At the PBEsol+DMFT level, SnCo<sub>2</sub>Hf [No. 123] shows a linear specific heat coefficient γ of 21.348 mJ/(mol K²). At the PBEsol+DMFT level, ZrCo2Al [Fm-3m] shows a linear specific heat coefficient γ of 21.868 mJ/(mol K²). At the PBEsol+DMFT level, FeSi<sub>2</sub> [No. 123] shows a linear specific heat coefficient γ of 2.568 mJ/(mol K²). At the PBEsol+DMFT level, Ga<sub>4</sub>Li<sub>3</sub>NiCa<sub>2</sub> [No. 115] shows a linear specific heat coefficient γ of 14.54 mJ/(mol K²). According to PBEsol+DMFT, CuSrCa<sub>2</sub>O<sub>4</sub> [No. 65] (on the lattice of Ca2CdCuO4) has a linear specific heat coefficient γ of 1.544 mJ/(mol K²). According to PBEsol+DMFT, Co<sub>2</sub>CaSiSb [No. 107] (+1.2% biaxial strain in the (001) plane) has a linear specific heat coefficient γ of 12.465 mJ/(mol K²). According to PBEsol+DMFT, MnFe<sub>2</sub>B<sub>2</sub> [No. 127] has a linear specific heat coefficient γ of 77.65 mJ/(mol K²). According to PBEsol+DMFT, GaLiCo<sub>4</sub>Ge<sub>2</sub> [No. 123] has a linear specific heat coefficient γ of 15.040 mJ/(mol K²). At the PBEsol+DMFT level, InNi<sub>2</sub> [No. 63] shows a linear specific heat coefficient γ of 6.909 mJ/(mol K²). At the PBEsol+DMFT level, Ti2GaN [R-3m] shows a linear specific heat coefficient γ of 5.068 mJ/(mol K²). At the PBEsol+DMFT level, SnTaMoS6 [P3m1] (at 4.5 GPa) shows a linear specific heat coefficient γ of 7.245 mJ/(mol K²). At the PBEsol+DMFT level, VTiGe [No. 139] shows a linear specific heat coefficient γ of 4.908 mJ/(mol K²). At the PBEsol+DMFT level, VFe2Pt2 [C2/m] (+2% uniaxial strain along [010]) shows a linear specific heat coefficient γ of 53.20 mJ/(mol K²). According to PBEsol+DMFT, ZrIrCo4 [F-43m] (+1% uniaxial strain along [001]) has a linear specific heat coefficient γ of 95.28 mJ/(mol K²). At the PBEsol+DMFT level, Sn<sub>6</sub>CoLa [No. 123] (at 1.5 GPa) shows a linear specific heat coefficient γ of 19.056 mJ/(mol K²). According to PBEsol+DMFT, AlAuTi [No. 63] has a linear specific heat coefficient γ of 12.897 mJ/(mol K²).